| compound | symmetry | case | method | remark | result | lab value |
|---|---|---|---|---|---|---|
| RuV2N | #194 | - | r2SCAN meta-GGA | - | electronic density of states at the Fermi level N(EF) 0.57 per eV per atom | - |
| PtCaSr3 | #15 | - | r²SCAN+rVV10 | - | plasma energy ħω_p 2.39 eV; RMS Fermi velocity 4.09 ×10⁵ m/s; ρ·λ 38.1 ×10⁻¹⁶ Ω m²; lowest plasma frequency ωp 2.12 eV; maximum plasma frequency 2.63 eV; ρλ product along the best axis 31.5 ×10⁻¹⁶ Ω m² | - |
| TaNb2Sn | P42/mmc | - | r2SCAN meta-GGA | - | bulk modulus B 178 GPa | - |
| AgRbPS3 | #12 | - | r²SCAN+rVV10 | - | energy above hull (E_hull) 0.0 meV/atom; E_coh 3.50 eV/atom; density ρ 3.57 g cm⁻³ | - |
| PtCoZrSc | #216 | - | r2SCAN meta-GGA | - | max. atomic-sphere spin moment ms 1.68 μ_B | - |
| HfSi | #63 | - | HSE06 hybrid DFT | - | computed Eg 0.00 eV | - |
| IrNiO4 | #65 | - | r2SCAN meta-GGA | - | net magnetic moment μ 0.00 μB/atom | - |
| P21/m TaSe3(10-1) on P63/mmc Ru(0001) | - | - | r²SCAN+rVV10 | - | work of interfacial separation 1.44 J m⁻²; smallest cross-interface atomic separation 2.37 angstrom; ΔΦ (film relative to the substrate) 0.12 eV | - |
| KAs4O6I | #191 | - | r²SCAN+rVV10 shifted to the HSE06 gap | - | static refractive index n(0) 2.05; ε_inf 4.21; refractive index at 589 nm 2.12; birefringence in the long-wavelength limit 0.159; birefringence at a wavelength of 589 nm 0.184; Abbe number 20 | - |
| Mg2.25Sn0.75N2 | #206 | statistically disordered mixed crystal | r2SCAN meta-GGA | The cell didn't keep the structure that is given, since its atoms moved up to 1.9 Å from their sites and it was strained by 6%, so its values are those of a distorted form | ΔEf -0.47 eV/atom | - |
| AlK3F6 | #87 | - | HSE06+BSE | - | Eb (lowest direct exciton) 1.773 eV; 589 nm refractive index with excitonic contributions included 1.439 | AlK3F6 (I41/a): refractive index = 1.377 (at 589 nm) |
| FeSeS | #14 | Cl_S, 1 in 8 | PBEsol+DMFT | - | largest persistent d-electron local moment in the paramagnet 0.168 μ_B; largest instantaneous d-shell magnetic moment 1.546 μ_B | - |
| TaI2Cl3 | P-1 | - | r²SCAN+rVV10 | - | average volume per atom 32.3 Å^3/atom | - |
| Sr2SnS3 | Immm | - | r²SCAN with spin–orbit coupling | - | relaxation-time-normalized electrical conductivity of the undoped crystal at 900 K 0.0011 ×10¹⁸ per Ω m s | - |
| V4MgO10 | #2 | - | r²SCAN+U | - | n-type DOS effective mass 17 m₀; CB effective density of states at 300 K 1.8e+21 per cm³; energy distance to the next-lowest conduction band with the same spin orientation 0.01 eV; valence-band hole effective mass 14 m₀; hole density-of-states effective mass 12 m₀; valence-band effective DOS at 300 K 1.1e+21 per cm³ | - |
| C5H4N2O3Se2 | #2 | on the lattice of C5H4N2O3S2 | rVV10 | - | me* 2.34 m₀ | - |